Calculated properties

| formula | symmetry | case | method | remark | only stable charge [e] |
|---|---|---|---|---|---|
| gallium antimonide | - | Be-Zn pair (Be_Ga–Zn_Ga) | hybrid DFT (HSE06) | shallow levels aren't counted | -2 |
| 2H-tungsten diselenide | P63/mmc, no. 194 | N-Re pair (N_Se–Re_W) | hybrid DFT (HSE06) | shallow levels aren't counted | 0 |
| zinc-blende SiGe | F-43m, no. 216 | C-P pair (C_Si–P_Si), an ordered alloy | hybrid DFT (HSE06) | C_Si–P_Si(+1) can rearrange into a lower defect; shallow levels aren't counted | 1 |